r2SCAN with HSE06 band edges run on SrZr4(PO4)6 (R-3), interstitial Sr, under the most favorable growth conditions for the defect (remark: further charges may be stable) finished: defect formation energy at the valence band maximum (q = +2) = -7.42 eV, defect formation energy at the valence band maximum (q = +1) = -2.09 eV
r2SCAN+rVV10 run on C7H7ClN2S (P-1) finished: ΔE(VB1–VB2) = 0.01 eV
r2SCAN+U run on V3O4F2 (Pc) finished: E_above_hull = 2 meV atom⁻¹, density ρ = 4.45 g/cm3
DFT-HSE06 run on InGaPAs (R3m) finished: lowest zone-center optical phonon frequency (negative if imaginary) = 45.11 cm-1
r2SCAN+rVV10 run on Na2PuSnTe4 (P2/m) finished: formation energy = -1.0 eV atom⁻¹
r2SCAN+rVV10 run on BiAuO2 (P21/m) finished: calculated direct gap Eg^dir = 1.74 eV, calculated Eg^SOC = 0.94 eV
revTPSS run on Mn3Ni (I4/mmm) finished: site magnetic moment (max.) = 2.35 Bohr magnetons, magnetisation μ0M = 0.00 T, spin polarization ratio at the Fermi energy (absolute value) = 0.00 %
DFT-r2SCAN run on Ca3Ag8Ga3 (Immm) finished: electronic DOS at the Fermi energy = 0.45 per eV per atom
DFT-r2SCAN run on Nb4V12SiB9 (P4/mcc) finished: shear modulus = 183 GPa, modulus of elasticity in tension = 440 GPa
DFT-r2SCAN run on Mg2Ir2Al (P4/mbm) finished: real permittivity ε′ at 633 nm = 12, absorptive part ε2 of the complex permittivity for 633 nm light = 20
DFT-HSE06 run on CaLa2Ni4Ga2 (C2/m) finished: near-Fermi-level density of states (DOS, window half-width ≈ 0.4 eV) = 0.470 states/eV per atom
r2SCAN+rVV10 run on C16H17ClO2Sn (Cc) finished: average Sn Bader charge = 1.83 e, average H Bader charge = 0.05 e, average C Bader charge = 0.01 e, average O Bader charge = -1.28 e, average Cl Bader charge = -0.28 e
DFT-r2SCAN run on CuRuF6 (P-1), 99Ru Mössbauer resonance finished: Ru isomer shift δ (vs. Ru metal) = -0.35 mm/s, nuclear quadrupole coupling constant of ruthenium = 0.99 mm/s, electric field gradient Vzz at Ru = 12.8 ×10²¹ V/m², Ru-site field-gradient asymmetry parameter = 0.26
DFT-r2SCAN run on Ag3O2(CO3)2 (P2_1/c) finished: 46 component of the elastic stiffness tensor in Voigt notation = 6.2 GPa
r2SCAN+rVV10 run on La2YAuTe5 (Cmc2_1) finished: electric field gradient Vzz at Y = -2.32 ×10²¹ V/m², Y-site field-gradient asymmetry parameter = 0.64
MS0 run on Ni8Sn3 (C2/m) (remark: doubtful: it includes the strain energy of another functional's geometry) finished: formation energy = -0.1 eV atom⁻¹